Q: What does GGA-PBE give for CdHgTe2 (space group P3m1)?
A: The cell volume V (4 atoms) is 146.5 Å³ and the volume per atom is 36.62 Å³.

Q: What does PET-OMAD-S (machine-learned potential) give for PdAuZn (space group I4mm)?
A: The cell volume V (Z = 2) is 88.95 Å³.

Q: What does PET-OMat-S (machine-learned potential) give for Pt16BiP (space group C2/m)?
A: The cell volume V is 584.9 Å³, the number of atoms in the cell is 36 and the volume per atom is 16.25 Å³.

Q: What does PET-OMat-S (machine-learned potential) give for NbO4V (space group Pc)?
A: The cell volume V (12 atoms) is 140.6 Å³ and the volume per atom is 11.71 Å³.

Q: What does PET-OMat-S (machine-learned potential) give for AlCo2CuPt4 (space group Cm)?
A: The cell volume V is 223.0 Å³, the number of formula units Z is 2 and the volume per atom is 13.94 Å³.

Task: estimate the r²SCAN+rVV10 result for Cl2F5Ru (space group P-1).
Answer: cell volume V (16 atoms) 275.8 Å³ and volume per atom 17.24 Å³

Q: What does r²SCAN give for Sc4SnCSb (space group Cmcm)?
A: The cell volume V (28 atoms) is 589.1 Å³.

Task: estimate the r²SCAN result for Al2Ca4Cu3Nd4O16 (space group I4/mmm).
Answer: cell volume V 719.2 Å³, number of formula units Z 2 and volume per atom 12.40 Å³

Q: What does HSE06+D3 give for magnesium iodide (space group P3m1)?
A: The cell volume V is 317.3 Å³ and the number of atoms in the cell is 9.

Q: What does r²SCAN give for AmCdO7SbTi (space group Imma)?
A: The cell volume V (Z = 4) is 545.6 Å³.

Q: What does r²SCAN give for Ti2CO (space group R-3m)?
A: The cell volume V (hexagonal axes) is 119.9 Å³ and the number of atoms in the cell is 12.

Q: What does LDA give for Al3As2InP2 (space group P3m1)?
A: The cell volume V is 179.4 Å³ and the number of atoms in the cell is 8.